DFT results

MACE-MPA-0 (machine-learned potential) run on Cd2SSe in P4/mmm finished: unit cell volume (4 atoms) = 89.19 Å³, volume per atom = 22.30 Å³
WC run on RuCuZn2 in Fm-3m, #225 finished: cell volume V (Z = 4) = 203.9 Å³